r²SCAN+rVV10 run on ZrTe (space group P-6m2), (10-10) surface finished: surface energy = 1.50 J m⁻²
DFT (r2SCAN) run on BaSc₅Ru₄ (0 0 1) surface (space group P4/nmm, no. 129) finished: surface energy = 0.32 J m⁻²
DFT-PBEsol run on K₃Na₂Cl₅ (1 0 0) surface (space group Immm, no. 71), thickness t = 8.3 Å finished: surface energy = 0.29 J m⁻²
DFT-PBE run on WCoSi (1 0 0) surface (space group Pnma, no. 62), thickness t = 9.0 Å (remark: doubtful: it includes the strain energy of another functional's geometry) finished: surface energy = 3.20 J m⁻²
DFT (r2SCAN) run on CsCl-type LaIn (1 0 0) surface (space group Pm3̄m, no. 221) finished: surface energy = 1.11 J m⁻²
DFT (r2SCAN) run on NbPtAu (0 0 1) surface (space group P4mm, no. 99) finished: surface energy = 1.13 J m⁻²
DFT-PBE run on B2 IrAl (space group Pm-3m), (211) surface finished: surface energy = 2.12 J m⁻²
r²SCAN+rVV10 run on Ra3SiO (space group Pnma), (121) surface finished: surface energy = 0.54 J m⁻²
r²SCAN+rVV10 run on La2OsGe2 (space group Cmcm), (010) surface finished: surface energy = 0.67 J m⁻²
DFT (LDA) run on 2H-GaSb (112̄0) surface, thickness t = 6.5 Å (remark: doubtful: it includes the strain energy of another functional's geometry) finished: surface energy = 0.60 J m⁻²
DFT-PBE run on SiGeO₄ (1 0 0) surface (space group P2₁, no. 4), thickness t = 4.4 Å finished: surface energy = 0.43 J m⁻²
r²SCAN+rVV10 run on LiPdIn₂ (3 3 1) surface (space group Fm3̄m, no. 225) finished: surface energy = 0.99 J m⁻²
DFT-PBE run on Sc₂TiSiO₇ (0 1 0) surface (space group Cm, no. 8), thickness t = 8.7 Å (remark: doubtful: it includes the strain energy of another functional's geometry) finished: surface energy = 1.18 J m⁻²
r²SCAN+rVV10 run on L12 YIn₃ (2 1 1) surface finished: surface energy = 1.03 J m⁻²
DFT (r2SCAN) run on PtBe (1 0 0) surface (space group Pm3̄m, no. 221) finished: surface energy = 1.66 J m⁻²
DFT-PBEsol run on VWSi₄ (0 1 0) surface (space group Cmmm, no. 65), thickness t = 11.7 Å finished: surface energy = 2.59 J m⁻²
DFT (r2SCAN) run on Ba2LaYPd4 (space group Pmm2), (001) surface finished: surface energy = 0.23 J m⁻²
DFT (r2SCAN) run on LaCuGe2 (space group Cmcm), (001) surface finished: surface energy = 0.98 J m⁻²
DFT (r2SCAN) run on BaHo₂NiO₅ (0 0 1) surface (space group P4/mbm, no. 127), spin-unpolarized finished: surface energy = 1.62 J m⁻²
DFT (r2SCAN) run on LaPtP (101̄2) surface (space group P6₃/mmc, no. 194) finished: surface energy = 1.24 J m⁻²
DFT-PBE run on CaLuPd₂ (1 1 1) surface (space group Fm3̄m, no. 225) finished: surface energy = 0.94 J m⁻²
SCC-DFTB (tight binding) run on Ag (101̄1) surface (space group R3̄m, no. 166), thickness t = 12.3 Å finished: surface energy = 1.11 J m⁻² [lab value: Ag (Fm-3m): mean surface energy 1.14 J/m² (crystal-vapour)]
DFT-PBEsol run on PtPdGeSi (0 1 0) surface (space group P2₁/m, no. 11), thickness t = 5.4 Å finished: surface energy = 1.50 J m⁻²
DFT (r2SCAN) run on CaTa4O11 (space group P6322), (11-22) surface finished: surface energy = 1.31 J m⁻²
r²SCAN+rVV10 run on BaAu₂O₄ (0 2 1) surface (space group Cmmm, no. 65) finished: surface energy = 0.48 J m⁻²
DFT-PBEsol run on LaCuCd (112̄0) surface (space group P6̄2m, no. 189) finished: surface energy = 1.10 J m⁻²
DFT-PBEsol run on MoPt2-type VNi₂ (0 0 1) surface, thickness t = 18.8 Å finished: surface energy = 3.04 J m⁻²
DFT (LDA) run on Al (space group Fm-3m), (001) surface, 10.1 Å film (remark: doubtful: it includes the strain energy of another functional's geometry) finished: surface energy = 1.15 J m⁻² [lab value: Al (Fm-3m): mean surface energy 1.08 J/m² (polycrystal)]
DFT-PBE run on BaIr₂Sn₂ (1 0 0) surface (space group P4/nmm, no. 129) finished: surface energy = 0.79 J m⁻²
r²SCAN+rVV10 run on LaBO₃ (101̄4) surface (space group R3̄c, no. 167) finished: surface energy = 0.80 J m⁻²
DFT (r2SCAN) run on MoGa₄ (1 1 0) surface (space group Im3̄m, no. 229) finished: surface energy = 1.30 J m⁻²
r²SCAN+SOC run on Ta₂WRu (1 1 0) surface (space group P4/mmm, no. 123), thickness t = 4.5 Å (remark: doubtful: it includes the strain energy of another functional's geometry) finished: surface energy = 2.92 J m⁻²